Computed values

## TiCr4La4BaO15 in Cmmm
r2SCAN+U results
C44: 104 GPa
C55: 108 GPa
C66: 124 GPa